Computed values

Q: What does r2SCAN+rVV10 give for Ce1 La3 Se8 Tl4 in No. 166?
A: The energy above the convex hull is 0.0 meV/atom, the cohesive energy (E$_{coh}$) is 4.63 eV atom⁻¹, the crystal density is 6.61 g/cm^3 and the formation energy E$_{f}$ calculated with spin–orbit coupling (SOC) is -1.590 eV atom⁻¹.

Q: What does r2SCAN meta-GGA give for Zn3In2O6 in P1?
A: The energy above the convex hull is 42 meV/atom, the cohesive energy (E$_{coh}$) is 4.08 eV atom⁻¹ and the crystal density is 6.26 g/cm^3.

Task: estimate the r2SCAN+rVV10 result for K3 Sc3 Se8 U1 in No. 166.
Answer: energy above the convex hull 6 meV/atom, cohesive energy (E$_{coh}$) 4.68 eV atom⁻¹ and crystal density 4.45 g/cm^3

Task: estimate the r2SCAN+U result for Ag2 F6 Ni1 Pd1 in No. 2.
Answer: energy above the convex hull 30 meV/atom and crystal density 6.13 g/cm^3

Q: What does r2SCAN+rVV10 give for I4 Li1 Rh1 in No. 12?
A: The energy above the convex hull is 34 meV/atom, the cohesive energy (E$_{coh}$) is 2.87 eV atom⁻¹, the crystal density is 5.71 g/cm^3 and the formation energy E$_{f}$ calculated with spin–orbit coupling (SOC) is -0.645 eV atom⁻¹.

Task: estimate the r2SCAN+U result for Ba1 Ca1 F6 Ni1 in No. 163.
Answer: energy above the convex hull 75 meV/atom and crystal density 3.84 g/cm^3

Q: What does r2SCAN meta-GGA give for CsSbClF3 in I-42m?
A: The energy above the convex hull is 0.0 meV/atom, the cohesive energy (E$_{coh}$) is 3.65 eV atom⁻¹, the crystal density is 4.02 g/cm^3 and the formation energy E$_{f}$ calculated with spin–orbit coupling (SOC) is -2.451 eV atom⁻¹.
When it is measured, the density is 3.98 g/cm³ (single crystal).

Task: estimate the r2SCAN meta-GGA result for Ca3 Ga1 N3 in No. 176.
Answer: energy above the convex hull 0.0 meV/atom, cohesive energy (E$_{coh}$) 4.32 eV atom⁻¹ and crystal density 3.44 g/cm^3

Task: estimate the r2SCAN+U result for O23 Pb8 Ti8 in No. 6.
Answer: energy above the convex hull 69 meV/atom, crystal density 7.68 g/cm^3 and formation energy E$_{f}$ calculated with spin–orbit coupling (SOC) -2.412 eV atom⁻¹

Q: What does r2SCAN+U give for Co3 Mn1 O8 in No. 186?
A: The energy above the convex hull is 153 meV/atom and the crystal density is 5.22 g/cm^3.

Task: estimate the r2SCAN meta-GGA result for double perovskite Sr$_{2}$AlTaO$_{6}$ in No. 225.
Answer: energy above the convex hull 0.0 meV/atom, cohesive energy (E$_{coh}$) 6.59 eV atom⁻¹, crystal density 6.74 g/cm^3 and formation energy E$_{f}$ calculated with spin–orbit coupling (SOC) -3.371 eV atom⁻¹

Q: What does r2SCAN meta-GGA give for O2 Si1 in No. 63?
A: The energy above the convex hull is 20 meV/atom, the cohesive energy (E$_{coh}$) is 6.45 eV atom⁻¹ and the crystal density is 1.83 g/cm^3.
When O2 Si1 (phase not stated) is measured, the density is 2.65 g/cm³ (crystalline). When O2 Si1 (quartz, P3121) is measured, the cohesive energy is 1851 kJ/mol (0 K).

Task: estimate the r2SCAN meta-GGA result for TlY3O6 in R-3.
Answer: energy above the convex hull 30 meV/atom, cohesive energy (E$_{coh}$) 6.22 eV atom⁻¹, crystal density 6.29 g/cm^3 and formation energy E$_{f}$ calculated with spin–orbit coupling (SOC) -3.060 eV atom⁻¹

Task: estimate the r2SCAN+rVV10 result for KAgNpTe3 in Cmcm.
Answer: energy above the convex hull 9 meV/atom, cohesive energy (E$_{coh}$) 3.74 eV atom⁻¹, crystal density 6.55 g/cm^3 and formation energy E$_{f}$ calculated with spin–orbit coupling (SOC) -0.978 eV atom⁻¹

Task: estimate the r2SCAN+rVV10 result for Cl6 Gd1 Na3 in No. 146.
Answer: energy above the convex hull 15 meV/atom, cohesive energy (E$_{coh}$) 3.91 eV atom⁻¹ and crystal density 2.84 g/cm^3

Task: estimate the r2SCAN+rVV10 result for C$_{6}$H$_{3}$Cl$_{3}$O in No. 14.
Answer: energy above the convex hull 211 meV/atom, cohesive energy (E$_{coh}$) 4.86 eV atom⁻¹ and crystal density 1.90 g/cm^3

Q: What does r2SCAN+rVV10 give for Br2 P1 S4 Tl5 in No. 38?
A: The energy above the convex hull is 50 meV/atom, the cohesive energy (E$_{coh}$) is 3.16 eV atom⁻¹, the crystal density is 6.18 g/cm^3 and the formation energy E$_{f}$ calculated with spin–orbit coupling (SOC) is -0.546 eV atom⁻¹.

Task: estimate the r2SCAN meta-GGA result for Ba2AgInO4 in P4/mmm.
Answer: energy above the convex hull 14 meV/atom, cohesive energy (E$_{coh}$) 4.64 eV atom⁻¹ and crystal density 6.27 g/cm^3

Task: estimate the r2SCAN meta-GGA result for LiNdTi2O6 in Pmc21 (remark: 4f levels left out).
Answer: energy above the convex hull 13 meV/atom and crystal density 5.06 g/cm^3

Q: What does r2SCAN+U give for Ba5Mn3O12Cl in P63/m?
A: The energy above the convex hull is 0.0 meV/atom and the crystal density is 4.84 g/cm^3.

Q: What does r2SCAN meta-GGA give for F7 I1 K2 in No. 15?
A: The energy above the convex hull is 0.0 meV/atom, the cohesive energy (E$_{coh}$) is 3.16 eV atom⁻¹, the crystal density is 3.48 g/cm^3 and the formation energy E$_{f}$ calculated with spin–orbit coupling (SOC) is -2.238 eV atom⁻¹.

Task: estimate the r2SCAN meta-GGA result for Ba4PbTi3O12 in Im-3m.
Answer: energy above the convex hull 20 meV/atom, cohesive energy (E$_{coh}$) 5.97 eV atom⁻¹, crystal density 6.75 g/cm^3 and formation energy E$_{f}$ calculated with spin–orbit coupling (SOC) -3.003 eV atom⁻¹

Q: What does r2SCAN meta-GGA give for K2 O3 Pu1 in No. 12?
A: The energy above the convex hull is 0.0 meV/atom, the cohesive energy (E$_{coh}$) is 4.80 eV atom⁻¹, the crystal density is 5.95 g/cm^3 and the formation energy E$_{f}$ calculated with spin–orbit coupling (SOC) is -2.578 eV atom⁻¹.

Task: estimate the r2SCAN meta-GGA result for F6 Ga1 La1 in No. 225.
Answer: energy above the convex hull 82 meV/atom, cohesive energy (E$_{coh}$) 5.13 eV atom⁻¹ and crystal density 3.57 g/cm^3

Task: estimate the r2SCAN meta-GGA result for ε-VO(PO$_{4}$) in No. 9.
Answer: energy above the convex hull 0.0 meV/atom, cohesive energy (E$_{coh}$) 5.61 eV atom⁻¹ and crystal density 3.29 g/cm^3

Q: What does r2SCAN+rVV10 give for C$_{10}$H$_{18}$CdN$_{4}$O$_{8}$ in No. 12?
A: The energy above the convex hull is 132 meV/atom, the cohesive energy (E$_{coh}$) is 4.53 eV atom⁻¹ and the crystal density is 2.00 g/cm^3.

Task: estimate the r2SCAN+U result for Mn2 O3 in No. 148.
Answer: energy above the convex hull 64 meV/atom and crystal density 5.23 g/cm^3
In the lab, Mn2 O3 (bixbyite, Tl2O3 type, Ia-3) shows a density of 5.032 g/cm³ (298 K, X-ray density).

Task: estimate the r2SCAN meta-GGA result for La7 O30 Ta3 W4 in No. 2.
Answer: energy above the convex hull 0.0 meV/atom, cohesive energy (E$_{coh}$) 7.07 eV atom⁻¹, crystal density 7.80 g/cm^3 and formation energy E$_{f}$ calculated with spin–orbit coupling (SOC) -3.232 eV atom⁻¹

Q: What does r2SCAN+U give for F1 O5 V3 in No. 7?
A: The energy above the convex hull is 0.0 meV/atom and the crystal density is 4.55 g/cm^3.

Q: What does r2SCAN+rVV10 give for Ag1 Cl8 Na2 Sn1 in No. 2?
A: The energy above the convex hull is 47 meV/atom, the cohesive energy (E$_{coh}$) is 2.96 eV atom⁻¹, the crystal density is 3.08 g/cm^3 and the formation energy E$_{f}$ calculated with spin–orbit coupling (SOC) is -1.343 eV atom⁻¹.

Task: estimate the r2SCAN meta-GGA result for Ba1 N2 O1 U1 in No. 123.
Answer: energy above the convex hull 0.0 meV/atom, cohesive energy (E$_{coh}$) 6.11 eV atom⁻¹, crystal density 8.61 g/cm^3 and formation energy E$_{f}$ calculated with spin–orbit coupling (SOC) -2.158 eV atom⁻¹

Task: estimate the r2SCAN meta-GGA result for F6 Mg2 Zn1 in No. 58.
Answer: energy above the convex hull 45 meV/atom, cohesive energy (E$_{coh}$) 4.51 eV atom⁻¹ and crystal density 3.66 g/cm^3